Calculated properties

Within r2SCAN, Nd3MnAlS7 (P63) is found to have a minimum spin-wave velocity of 1.5 km/s.